First-principles data

Mn2Ag2AsS6 (space group C2) by HSE => computed band gap Eg 0.00 eV
V₄SiSe₄S₄(110) surface (space group F4̄3m, no. 216), half a plane of Se₂S₂ termination above V, V₂SiSe₂S₂, V and Se₂S₂, from the bulk band edges by HSE => conduction band minimum below the vacuum level 4.44 eV
Bi10Se3 (space group R-3m), (0001) surface, ending in Se over Bi by r²SCAN+rVV10 => work function 5.12 eV
NaYSiO₄ (sodium yttrium orthosilicate) (space group Pnma, no. 62) by r²SCAN => largest linear electro-optic coefficient 0.00 pm/V, maximum n³r 0.00 pm/V, maximum n³r/ε with ε along the applied field 0.00 pm/V
Cs₂Ca₂InCl₇ (space group I4/mmm, no. 139) by r²SCAN+rVV10 => n-type DOS effective mass 1.3 m0, CB effective density of states at 300 K 3.6e+19 cm^-3, energy offset of the second conduction band from the first 0.47 eV, effective hole mass 2.4 m0, density of states effective mass of holes 4.3 m0, VB effective density of states at 300 K 2.3e+20 cm^-3
Pt3Au2In8 (space group Cmmm) by r²SCAN => width of the energy range where the principal components of Re ε differ in sign 0.00 eV, average interband ε₂ between 800 and 2500 nm 43
C₉H₉ClN₂O₂ (space group P1̄, no. 2) by r²SCAN+rVV10 => C45 0.2 GPa, C46 -1.4 GPa, C56 -0.4 GPa
C₁₄H₁₄Br₂NbO₄ (space group C2/c, no. 15) by r²SCAN+rVV10 => NN H–C separation 1.08 Å, NN C–O separation 1.21 Å, smallest carbon–carbon separation d_min 1.41 Å, NN Nb–C separation 2.37 Å, NN Nb–Br separation 2.62 Å
Ba4PbTeBr2 (space group P2/m) by r²SCAN+rVV10 => computed band gap Eg 0.00 eV
cubic GaP(111)B covered by hexagonal Ti₅Si₃(0001) by r²SCAN+rVV10 (remark: this method failed a lab check: work of separation) => separation work 2.96 J/m2
KNd(SO₄)₂ (space group P1̄, no. 2) by r²SCAN => splitting of the top two valence bands 0.03 eV
Cd₅OS₄ (space group P2₁, no. 4) by r²SCAN+rVV10 => mean atomic volume 22.9 Å³ per atom
In₃TeSe₃(112̄3) surface (space group R3̄, no. 148), 2 Se termination above Se by r²SCAN+rVV10 => work function 5.18 eV
L21 HfNi₂Sn by r²SCAN => mass per unit volume 11.40 g/cm³, mean nearest-neighbour distance 2.696 Å, lattice parameter a 6.227 Å, average of the 8 shortest interatomic distances from the Hf site 2.696 Å; vs experiment: density = 11.35 g/cm³ (AlCu2Mn type, powder, X-ray density), a = 6.237 Å (AlCu2Mn type, powder)
enargite-type copper selenophosphate, Sb-for-Se substitution, crystallographic site 4b, atomic coordinates (0.24, 0.66, 0.62) by r²SCAN with HSE06 band edges => acceptor ionization energy (0/1−) 0.18 eV, E_CBM - E(0/1−) 0.88 eV
Cs2KAgF6 (space group Fm-3m) by r²SCAN => NN Ag–F separation 2.08 Å, NN K–F separation 2.53 Å, NN Cs–F separation 3.26 Å